First-principles data

Compound & Symmetry & Functional & Result \\
\hline
TaVNb2Se10 & Pm & PBEsol & volume of the conventional unit cell (Z = 1) 374.1 Å³; volume per atom 26.72 Å³ \\
rhombohedral Cd1 N2 Sn1 & R3m & PBE & cell volume V (hexagonal axes) 199.9 Å³; number of formula units Z 3 \\
orthorhombic Pd2 W1 & Immm & r2SCAN+rVV10 & unit cell volume 88.11 Å³; number of atoms in the cell 6 \\
cubic Ag2 Al1 Sc1 & Fm-3m & r2SCAN & conventional cell volume (16 atoms) 282.2 Å³; volume per atom 17.64 Å³ \\
orthorhombic Sc3 Se1 & Cmcm & TM & unit cell volume 335.7 Å³; number of atoms in the cell 16 \\
trigonal Cl3 H4 N1 V1 & P-3 & r2SCAN+rVV10 & volume of the unit cell 248.0 Å³; number of atoms in the cell 18 \\
GdYZr3N5 & Cm & r2SCAN & volume of the conventional unit cell 260.8 Å³; number of formula units Z 2 \\
tetragonal Au1 Pd1 V3 & I4mm & r2SCAN & conventional cell volume (Z = 2) 146.0 Å³ \\
monoclinic Cr2 Ge1 Te3 & P2_1/m & r2SCAN+rVV10 & unit-cell volume 1206 Å³; number of formula units Z 8 \\
cubic C1 Lu3 Mg1 & Pm-3m & r2SCAN-L & cell volume V (Z = 1) 112.4 Å³ \\
monoclinic B2 Cr1 H1 Li1 O6 & Cc & r2SCAN+U & cell volume 334.8 Å³; number of formula units Z 4 \\
TiAl3-type TaGa3 & - & r2SCAN & unit cell volume 125.2 Å³; number of formula units Z 2 \\
KCuS & P4/nmm & r2SCAN & volume of the conventional unit cell 121.8 Å³; number of atoms in the cell 6; volume per atom 20.30 Å³ \\
orthorhombic O4 Si1 Zr1 & Fmmm & SevenNet-0 (machine-learned potential) & unit cell volume (Z = 8) 1180 Å³ \\
tetragonal Au1 Ni4 Sn3 & P4/mmm & SevenNet-l3i5 (machine-learned potential) & cell volume V 124.2 Å³; number of atoms in the cell 8 \\
monoclinic As3 C3 Ti4 W2 & C2/c & r2SCAN & unit cell volume (48 atoms) 633.6 Å³; volume per atom 13.20 Å³ \\